DFT results

Zr₃Co₂CuAl₃ (P6̄2m), (101̄0) face, outermost layer ZrCuAl, subsurface Al by r2SCAN meta-GGA -> electron work function 4.36 eV
Sr₂ZrMnO₆ (Fm3̄m) by SCAN (remark: not the ground state; doubtful: it includes the strain energy of another functional's geometry) -> heat of formation -3.20 eV/atom
AgAl₅Se₈ (P4̄2m) by r2SCAN+SOC -> intrinsic electrical conductivity divided by the relaxation time at 900 K 0.00012 ×10¹⁸ per Ω m s
Re₂O₃(PO₄)₂ (Pnma) by r2SCAN meta-GGA -> heat of formation -1.98 eV/atom
C2H6OS (P21/c) by r2SCAN+rVV10 shifted to the HSE06 gap -> static index of refraction (electronic only) 1.62, clamped-ion dielectric permittivity ε(∞) 2.64, real part of the complex refractive index at 589 nm 1.64, long-wavelength birefringence 0.107, Δn at 589 nm 0.113, Abbe value 51
Sn₄SF₆ (Cmc2₁) by r2SCAN+rVV10 shifted to the HSE06 gap -> refractive index n_a at 589 nm 2.13, refractive index n_b at 589 nm 2.21, c-axis refractive index at 589 nm 2.23
K3Mn2SnBr9 (P-3m1) by r2SCAN+U+rVV10 -> ⟨V_Bader⟩(K) 25.6 Å3, ⟨V_Bader⟩(Mn) 11.9 Å3, ⟨V_Bader⟩(Sn) 21.6 Å3, ⟨V_Bader⟩(Br) 40.1 Å3
Li4MgCd3 (P-4m2) by r2SCAN meta-GGA -> luminous transmittance of a 10 nm thick film 72 %, spectral width of the hyperbolic regime 0.00 eV, average interband ε₂ between 800 and 2500 nm 18
CdNiGe₂O₆ (C2/c) by r2SCAN+U -> electron band mass 0.31 m0
Ga₇SbSe₂₀ (Cm) by DD-RSH-CAM with spin-orbit coupling -> calculated energy band gap 1.61 eV
BiO(NO₃) (Pcca), Cl at the O position (ClO), 4c lattice site at (0, 0.51, 0.25) in reduced coordinates by r2SCAN+rVV10 with HSE06 band edges (remark: further charges may be stable) -> trap level E_t − E_v (−/+) 2.16 eV, trap depth E_c − E_t (−/+) 1.94 eV
K₂AcNpTe₄ (P2/m) by r2SCAN+rVV10 -> E_coh per atom 4.17 eV/atom, density 5.63 g/cm³, energy of formation including the spin-orbit interaction -1.556 eV/atom